1. trigonal Mg₅CdS₆ (P31m), temperature: 600, bands: hse06, doping: 21: Boltzmann transport with scattering in proportion to the density of states (r2SCAN's bands fitted to HSE06's, with spin-orbit coupling) p-type Seebeck coefficient S (p = 10²¹ cm⁻³, T = 600 K, τ⁻¹ ∝ DOS) 108 μV/K
2. orthorhombic Sc₂W₃O₁₂: HSE06 hybrid DFT optical permittivity ε_opt 2.81, lowest optical phonon frequency at Γ 42 1/cm, max. Gamma-point phonon frequency (incl. LO/TO splitting) 1054 1/cm
3. rhombohedral Ir₃Al₃Si (R3̄m): GGA-PBEsol (remark: without LO-TO splitting) maximum zone-center phonon frequency (no LO-TO splitting) 394 1/cm
4. orthorhombic Rb₂ReO₂F₄ (Cmc2₁): r2SCAN meta-GGA me* (DOS) 17 m₀, effective DOS Nc (T = 300 K) 1.7e+21 per cm³, ΔE to next CB (same spin) 0.39 eV, valence band DOS mass 29 m₀, effective density of states in the valence band at 300 K 4e+21 per cm³, separation of the two highest valence bands in the VBM spin channel 2.88 eV
5. alpha-quartz SiO₂, pair made of the Cu interstitial and a S dopant on an O site: r2SCAN meta-GGA (remark: S_O–Cu_i(+2) is lower with its parts further apart) charge-state transition level (+/2+) referenced to the VBM 0.53 eV
6. cubic ScNiRuIn (F4̄3m): r2SCAN meta-GGA ε2^inter(0.5 eV) 74, ε2^inter(0.75 eV) 65, ε2^inter(1 eV) 43, ε2^inter(1.25 eV) 26, ε2^inter(1.5 eV) 21, ε2^inter(2 eV) 15
7. CaNiSn3 (Cmmm): r2SCAN meta-GGA reflectance at 450 nm 51 %, reflectance at 550 nm 51 %, reflectance at 633 nm 51 %, reflectance at 650 nm 51 %
8. C12H18N4O6 (P21/c): r2SCAN+rVV10 hole effective mass along [001] 7.0 m₀, hole effective mass along [010] 7.7 m₀
9. CaY5Ag4 (P4/mmm): r2SCAN meta-GGA maximum ρλ over the transport axes 45.4 ×10⁻¹⁶ Ω m²
10. orthorhombic Ti₁₁Ir₄Ga₉ (Cmmm): r2SCAN meta-GGA g(EF) 0.37 per eV per atom
11. orthorhombic CaYCu₄ (Immm): r2SCAN meta-GGA (remark: metallic, and in good metals electrons carry most of the heat) Pugh's ductility index (B/G) 3.55, longitudinal sound velocity 4.20 km s⁻¹, transverse wave speed cT 1.90 km s⁻¹, mean sound velocity vm 2.14 km s⁻¹, Debye temperature (ΘD) 240 K, glass limit of κ_lat 0.63 W/m-K
12. Sr2ZnSbBi (Cmc21): PBE0 (remark: doubtful: a reported test of magnetic order or of stability may not show what is said of it) calculated energy gap 1.22 eV